{"compound": "monoclinic Ba2La2O2SeS2", "space_group": "C2/m", "method": "r²SCAN", "direction-averaged optical dielectric constant": 4.688, "isotropically averaged refractive index n(λ → ∞)": 2.165}
{"compound": "stannite CZGS", "space_group": "I-42m", "system": "holes in the valence band", "method": "PBEsol on HSE06 bands with spin–orbit coupling", "energy of the highest-frequency phonon mode [meV]": 48}
{"compound": "monoclinic Tm2CuB4O10", "space_group": "P21/c", "method": "HSE06", "remark": "4f levels left out", "calculated bandgap energy [eV]": 3.86}
{"compound": "monoclinic TaWMo2", "space_group": "C2/m", "method": "PBEsol", "remark": "without LO-TO splitting", "top zone-centre optical mode [cm⁻¹]": 254}
{"compound": "AlAs/In0.125Al0.875As on In0.625Ga0.375P(110)", "method": "HSE06 with spin–orbit coupling", "conduction band offset Ec(second layer) − Ec(first layer) [eV]": 0.053, "valence band offset Ev(first layer) − Ev(second layer) [eV]": -0.065, "calculated energy gap of the first layer [eV]": 1.959, "calculated energy gap of the second layer [eV]": 1.947}
{"compound": "tetragonal YRh4Al8", "space_group": "I4/mmm", "method": "r²SCAN", "R(450 nm) [%]": 40, "R(550 nm) [%]": 52, "R(633 nm) [%]": 62, "R(650 nm) [%]": 63}
{"compound": "monoclinic SbAsO4", "space_group": "P21/m", "system": "electrons as charge carriers", "method": "r2SCAN with spin–orbit coupling", "thermoelectric power at 900 K and a carrier density of 1e+18 cm⁻³ [μV/K]": -770, "thermoelectric power at 900 K and a carrier density of 1e+19 cm⁻³ [μV/K]": -572, "thermoelectric power at 900 K and a carrier density of 1e+20 cm⁻³ [μV/K]": -375, "thermoelectric power at 900 K and a carrier density of 1e+21 cm⁻³ [μV/K]": -187}
{"compound": "tetragonal BaPtZn2Sn", "space_group": "I4mm", "method": "r²SCAN", "R(450 nm) [%]": 56, "R(550 nm) [%]": 67, "R(633 nm) [%]": 64, "R(650 nm) [%]": 64}
{"compound": "trigonal PtZrSe3Te", "space_group": "P3m1", "method": "rev-vdW-DF2", "lowest zone-center optical phonon frequency (negative if imaginary) [cm⁻¹]": 26.76}
{"compound": "wollastonite (calcium metasilicate)", "space_group": "P-1", "system": "H interstitial defect", "method": "DD-RSH-CAM", "(+1/-1) defect level above the top of the valence band [eV]": 6.35, "(+1/-1) defect level below the bottom of the conduction band [eV]": 2.70}
{"compound": "monoclinic C5H9Cl5MoNO2", "space_group": "P21", "method": "HSE06", "largest sphere-integrated Mo moment magnitude [μB]": 0.38}
{"compound": "orthorhombic BaAgAuZn2", "space_group": "Imm2", "method": "r²SCAN", "⟨q_Bader⟩(Ba) [e]": 1.30, "⟨q_Bader⟩(Ag) [e]": -0.32, "⟨q_Bader⟩(Au) [e]": -0.94, "⟨q_Bader⟩(Zn) [e]": -0.02}